Computed values

r²SCAN+U run on FeTe2O5 (Pna2_1, #33) finished: largest magnetic moment from the spin density integrated over an atomic sphere = 3.48 Bohr magnetons, mean spin-splitting energy over the uppermost 1 eV of the occupied bands = 0.007 eV, average spin splitting in the lowest 1 eV of unoccupied states = 0.024 eV, ΔE (lowest non-altermagnetic order minus lowest altermagnetic order) = 0.8 meV per magnetic atom
DFT-HSE06 run on CrPu(BO3)2 (R-3, #148) finished: largest sphere-integrated Pu moment magnitude = 4.49 Bohr magnetons, largest sphere-integrated Cr moment magnitude = 2.50 Bohr magnetons
DFT-r2SCAN run on MgBeGe2As4 (I-4, #82), in the unit cell of MgBeGe2P4 (remark: doubtful) finished: static dielectric constant = 11.7
DFT-HSE06 run on InAl2PAs2 (I-4m2), at 2 GPa finished: calculated Eg^dir = 2.098 eV
r²SCAN+rVV10 with HSE06 band edges run on C11H10O3 (P2_1, #4), O-site vacancy (V_O), Wyckoff 2a, (x, y, z) = (0.21, 1.0, 0.91), μi fixed by the compound's decomposition products (remark: Its formation energy is below zero at every Fermi level, so either the crystal takes up this defect in bulk, or a competing phase that would limit it isn't listed) finished: defect formation energy of the 0 charge state for EF at the valence band edge = -0.36 eV, defect formation energy of the -1 charge state for EF at the valence band edge = 2.57 eV
DFT-PBEsol run on L21 Co2FeAl, ε_[111] = +0.75%, uniaxial finished: lowest ω_opt(Γ) (< 0 if imaginary) = 241.7 cm⁻¹
DFT-HSE06 run on TbTmS4 (terbium thulium sulfide) (Cm, #8) (remark: 4f levels left out) finished: calculated band gap = 2.82 eV
DFT-r2SCAN run on PdSO4 (P4_2/m, #84), absolute temperature 300 K finished: median mean free path of heat carriers = 45 nm, median group velocity of heat-carrying phonons = 2.5 km/s, median lifetime of the phonons responsible for heat conduction = 17 ps
r²SCAN+D3(BJ)-ATM run on Mg4VO5 (magnesium vanadium oxide) (I4/m, #87) (remark: not the ground state) finished: average electron effective mass = 0.37 m₀
PET-OMat-S (machine-learned potential) run on Hf-Co-In compound Hf2CoIn (P4/mmm, #123) (remark: without LO-TO splitting) finished: maximum zone-center phonon frequency (no LO-TO splitting) = 161 cm⁻¹
r²SCAN+rVV10 with HSE06 band edges run on AgAl3As2Te2 (P-4m2, #115), As-site vacancy (V_As), in the growth limit that most favours this defect (remark: further charges may be stable) finished: formation energy (EF = Eg/2) = 3.14 eV
DFT-r2SCAN run on SrPd2Sb (Pnma), 121Sb Mössbauer spectrum finished: Sb Mössbauer shift δ (w.r.t. InSb) = 1.98 mm/s, Sb Mössbauer quadrupole coupling constant e²qQ = -6.44 mm/s, principal EFG component Vzz at the Sb site = 14.7 ×10²¹ V/m², η of the EFG at Sb = 0.40
r²SCAN+U+rVV10 run on MnFe2Br8 (manganese iron bromide) (C2/m, #12) finished: calculated smallest valence-to-conduction band separation at the same k-point = 1.89 eV
DFT-r2SCAN run on CdScAsSe (R3m) finished: lowest ω_opt(Γ) (< 0 if imaginary) = 38.71 cm⁻¹, mean clamped-ion dielectric constant = 7.094, zero-frequency electronic refractive index (directional average) = 2.663, Δn (ne − no) = 0.133
r²SCAN+rVV10 run on TeS7Br2 (Pnma, #62) finished: principal EFG component Vzz at the Te site = 35.5 ×10²¹ V/m², η of the EFG at Te = 0.81
r²SCAN with HSE06 band edges run on Cd3ZnO4 (Pmn21), O vacancy, site 4b at 0.23 0.68 0.6, in the growth that favours it most (remark: further charges may be stable) finished: formation energy (EF = Eg/2) = -0.69 eV
DFT-r2SCAN run on ordered Zr0.25Ti0.75N (Cmmm, #65) finished: phonon free energy at 50 K = 69 meV atom⁻¹, phonon free energy at 100 K = 68 meV atom⁻¹, phonon free energy at 200 K = 61 meV atom⁻¹, phonon free energy at 298 K = 47 meV atom⁻¹, phonon free energy at 600 K = -30 meV atom⁻¹, phonon free energy at 1000 K = -189 meV atom⁻¹
r²SCAN+U run on Eu3MnO6 (europium manganese oxide) (R-3, #148) finished: density of states at the Fermi level = 0.83 per eV per atom
DFT-r2SCAN run on MoO3 (molybdenum oxide) (Pnma, #62) finished: ΔEf = -2.07 eV/atom [expt.: formation enthalpy -745 kJ/mol (orthorhombic, 298 K)]
r²SCAN with spin–orbit coupling run on C18H10F6 (P-1, #2) finished: valence-band spin splitting Δv = 0.00 meV, valence-band linear Rashba/Dresselhaus spin-splitting coefficient = 0.00 eV Å, conduction-band spin splitting Δc = 0.00 meV, linear spin-splitting coefficient of the conduction band = 0.00 eV Å
DFT-r2SCAN run on MgZn2BeO4 (magnesium zinc beryllium oxide) (I-42m, #121), (102) slab, outermost layer O, subsurface MgZn2BeO2 finished: mean in-plane tensile surface stress = -0.7 N/m
r²SCAN+rVV10 run on InSnBSe5 (P1, #1) finished: magnetic moment = 0.00 Bohr magnetons per atom
r²SCAN+rVV10 run on TaSeAt (F-43m) finished: Ta 5d projected DOS at the Fermi level (states/eV per Ta atom) = 1.52, Se 4p projected DOS at the Fermi level (states/eV per Se atom) = 0.23, At 6p projected DOS at the Fermi level (states/eV per At atom) = 0.094
DFT-r2SCAN run on Sc-Pt-Bi compound Sc12Pt6Bi (Im-3, #204) finished: principal EFG component Vzz at the Sc site = -1.63 ×10²¹ V/m², η of the EFG at Sc = 0.03, absolute value of the nuclear quadrupole coupling constant of scandium = 8.69 MHz, position of the highest-frequency peak in the scandium NQR spectrum = 1.86 MHz, principal EFG component Vzz at the Bi site = 0.00 ×10²¹ V/m²